Calculated properties

## CaZrPd2 (P4/mmm, No. 123)
PBEsol+SOC results
remark: doubtful
D(E) averaged from about 0.2 eV below to about 0.2 eV above EF: 0.649 states/eV per atom

## CrTi2O5 (P-1, No. 2)
r2SCAN+U shifted to the HSE06 gap results
refractive index at 589 nm for light polarized at 47° to b: 2.36
refractive index at 589 nm at 25° to the c axis: 2.44
index of refraction at 589 nm along a principal axis tilted 10° from a: 2.66

## InVSe2 (P-6m2, No. 187)
GGA-PBEsol results
bulk modulus K: 57 GPa

## AlTi2V2N3 (P6_3/mmc, No. 194)
r²SCAN results
elastic constant C11: 426 GPa
elastic constant C12: 105 GPa
elastic constant C13: 107 GPa
elastic constant C33: 408 GPa
elastic constant C44: 146 GPa

## CsCl-type MnZn
r²SCAN results
3d orbital population per Mn atom (occupied states): 5.7
occupied Mn 3d band centre relative to EF: -3.43 eV
3d orbital population per Zn atom (occupied states): 9.9
occupied Zn 3d band centre relative to EF: -7.77 eV

## Lu6Ge4O17(10-2) (P2/c, No. 13), O termination above half a plane of O and Lu, from the bulk band edges
r²SCAN results
surface ionisation energy: 6.95 eV

## C23H14O3 (P-1, No. 2)
r2SCAN+rVV10 results
energy above hull (E_hull): 235 meV atom⁻¹
cohesive energy Ec: 5.53 eV per atom
ρ: 1.42 g/cm^3

## SrIr2Si2 (I4/mmm, No. 139)
PET-OMAD-S (machine-learned potential) results
formation energy per atom: -0.89 eV per atom